first-order quasi-harmonic phonons in HSE06+D3 (with r2SCAN's k-mesh correction) predicts that SbSiTe₃ in R3̄ has a KR (300 K, HSE06) of 28.4 GPa, a HSE06 volume at 300 K including vibrational effects of 30.10 Å3/atom and a degree of cancellation of the positive part of the thermal expansion by negative-γ phonon modes at 300 K with the HSE06 hybrid functional of 1 %.